First-principles data

Formula	Space group	System	Method	Remark	Result
dysprosium magnesium aluminum boride (Dy4MgAl3B16)	Pmm2	(121)-oriented surface	r2SCAN meta-GGA	-	surface energy per unit area 2.17 J/m^2
RbGaPH	P3m1	-	DFT (PBEsol)	-	static εr 10.2
Fe-Co compound Fe5Co	Cmmm	-	r2SCAN meta-GGA	-	average volume per atom 11.6 Å3/atom
Mg-Ir-In compound Mg2IrIn	I-4m2	-	r2SCAN meta-GGA	-	average interband dielectric loss factor ε″ over the 800–2500 nm band 13
C11H15ClN4O2	P-1	-	r2SCAN+rVV10	-	number of 2p electrons per nitrogen atom in filled states 3.0; DOS-weighted average of E − E_VBM over occupied N 2p states -4.75 eV; number of 3p electrons per chlorine atom in filled states 5.0; DOS-weighted average of E − E_VBM over occupied Cl 3p states -3.41 eV
Ba2GeSb4S10	P42/mbc	-	r2SCAN+rVV10	-	average on-site IFC (Ba) 54 N/m; average on-site IFC (Ge) 258 N/m; average on-site IFC (Sb) 139 N/m; average on-site IFC (S) 108 N/m
Ge1 N2 Zn1	R3m	(11-20)-oriented surface, film 9.6 angstroms in thickness	HSE06 hybrid DFT	-	valence band maximum below the vacuum level 6.00 eV
Bi2Te3	P-3m1	-	r2SCAN+rVV10 shifted to the HSE06 gap	-	computed E_onset − Eg 0.20 eV; threshold energy for direct absorption of 10 per micrometer 1.56 eV; linear absorption coefficient (direct transitions, 589 nm) 45 per μm; η_max of an ideal 0.5 μm thick solar cell (direct transitions only) 26.9 %
melt-quenched amorphous ZnSnO3	-	-	HSE06 hybrid DFT	a learned potential made the glass	computed Eg including band tails 2.50 eV
tantalum telluride (TaTe5)	Cmcm	-	r2SCAN+rVV10	-	principal EFG component Vzz at the Ta site 5.20 ×10²¹ V/m²; asymmetry parameter of the electric field gradient at Ta 0.53; magnitude of the Ta quadrupole coupling constant 399 MHz; highest Ta NQR frequency 83.0 MHz
Y3NbO7	C2221	-	r2SCAN meta-GGA	signs depend on the cell's orientation	electronic EO coefficient r63^el 0.01 pm/V; electronic EO coefficient r41^el 0.01 pm/V; electronic EO coefficient r52^el 0.01 pm/V
ZrS2(0001) deposited on CuGaS2(101)	-	-	r2SCAN+rVV10	-	interfacial work of separation 0.308 J/m^2; closest atomic contact across the interface 2.26 Å; interface dipole 0.191 eV
Cs2NpPuSe4	P2/m	-	r2SCAN+rVV10 shifted to the HSE06 gap	-	computed E_onset − Eg 0.18 eV; threshold energy for direct absorption of 10 per micrometer 1.94 eV; linear absorption coefficient (direct transitions, 589 nm) 11 per μm; η_max of an ideal 0.5 μm thick solar cell (direct transitions only) 26.4 %
barium calcium magnesium fluoride (BaCaMgF6)	P-31c	-	r2SCAN shifted to the HSE06 gap	-	n(0) 1.41; ε∞ 2.00; RI at 589 nm 1.42; Δn(λ → ∞) 0.008; Δn at 589 nm 0.008; V-number 99
tin mercury sulfide (Sn4HgS5)	R-3m	-	HSE06 hybrid DFT	-	computed Eg^dir 0.259 eV
As6 Ge3 Mg4 P2 Si1	P1	-0.75% axial strain in the [001] direction	PET-OMat-S (machine-learned potential)	-	average volume per atom 24.3 Å3/atom